* orthorhombic ZrV5Mo6 in Immm: DFT (r2SCAN) intensity reflection coefficient at 450 nm 56 %, intensity reflection coefficient at 550 nm 61 %, intensity reflection coefficient at 633 nm 61 %, intensity reflection coefficient at 650 nm 61 %
* Cu2MgTiSe4 in I-42m, electrons: HSE06 + SOC thermoelectric power (TEP) at room temperature with doping of 1e+18 per cubic centimetre -518 μV K⁻¹, thermoelectric power (TEP) at room temperature with doping of 1e+19 per cubic centimetre -324 μV K⁻¹, thermoelectric power (TEP) at room temperature with doping of 1e+20 per cubic centimetre -163 μV K⁻¹, thermoelectric power (TEP) at room temperature with doping of 1e+21 per cubic centimetre -69 μV K⁻¹